{"compound": "Ag5Te2Se2", "space_group": "C2/m", "method": "r²SCAN+rVV10", "interband contribution to ε_2 at 0.5 eV": 25, "interband contribution to ε_2 at 0.75 eV": 11, "interband contribution to ε_2 at 1 eV": 11, "interband contribution to ε_2 at 1.25 eV": 12, "interband contribution to ε_2 at 1.5 eV": 11, "interband contribution to ε_2 at 2 eV": 8.4}